Simulation summary

In the lab, Cu2Mn3O8 (C2/m) shows a density of 5.23 g/cm³ (monoclinic, single crystal, directly measured density, not X-ray).
Q: What does r2SCAN+U give for Cu2Mn3O8 [C2/m]?
A: The crystallographic density Dx is 5.33 g/cm3 and the formation energy ΔEcp relative to the most competing phases is 13 meV/atom.

Task: estimate the r²SCAN result for AlAuNb [P6_3/mmc, hexagonal].
Answer: crystallographic density Dx 10.50 g/cm3, cohesive energy per atom 4.81 eV atom⁻¹ and electronic density of states at the Fermi level N(EF) 0.58 per eV per atom

Task: estimate the r2SCAN+rVV10 result for RhLaH [Cmcm, orthorhombic].
Answer: crystallographic density Dx 8.21 g/cm3, cohesive energy per atom 4.83 eV atom⁻¹ and electronic density of states at the Fermi level N(EF) 0.32 per eV per atom

Task: estimate the r²SCAN result for BeNi3Ho5 [C2/m, monoclinic].
Answer: crystallographic density Dx 8.95 g/cm3, formation energy ΔEcp relative to the most competing phases 31 meV/atom and electronic density of states at the Fermi level N(EF) 0.76 per eV per atom

Q: What does r²SCAN give for B11 ZrAg [P4/nmm]?
A: The crystallographic density Dx is 8.26 g/cm3, the formation energy ΔEcp relative to the most competing phases is -27 meV/atom, the cohesive energy per atom is 4.40 eV atom⁻¹ and the electronic density of states at the Fermi level N(EF) is 0.55 per eV per atom.

Q: What does r2SCAN+U give for NiLiF4 [P2_1/c, monoclinic]?
A: The crystallographic density Dx is 3.87 g/cm3 and the formation energy ΔEcp relative to the most competing phases is -3 meV/atom.

Measurements on FeTiSi (ordered Fe2P-type superstructure, orthorhombic, Ima2) find a density of 5.51 g/cm³ (X-ray density).
Task: estimate the GGA-PBE result for FeTiSi [P-62m, hexagonal].
Answer: crystallographic density Dx 5.56 g/cm3, formation energy ΔEcp relative to the most competing phases 20 meV/atom, cohesive energy per atom 5.64 eV atom⁻¹ and electronic density of states at the Fermi level N(EF) 0.69 per eV per atom

Q: What does r2SCAN+rVV10 give for K2TeI6 (potassium hexaiodotellurate(IV)) [R-3, rhombohedral]?
A: The crystallographic density Dx is 4.27 g/cm3, the formation energy ΔEcp relative to the most competing phases is 16 meV/atom and the cohesive energy per atom is 2.29 eV atom⁻¹.